Formula; Symmetry; Functional; Result
AgNpH2Cl8; P-1; HSE06 hybrid DFT; calculated minimum direct band gap 1.54 eV
Gd2Si2O7; P21/c; r2SCAN meta-GGA; VB1–VB2 splitting in the spin channel of the VBM 0.00 eV